Calculated properties

ilmenite NiTiO3 (R-3), start: r²SCAN / spin-polarised G0W0 from r2SCAN (with r2SCAN+U's spin-orbit coupling added) / G0W0 quasiparticle band gap including spin-orbit coupling (r2SCAN starting point): 3.70 eV / conduction band edge spin splitting (r2SCAN+G0W0 with SOC): 0.00 eV / onset of unoccupied d states measured from the conduction band bottom (G0W0+SOC, r2SCAN starting point): 0.00 eV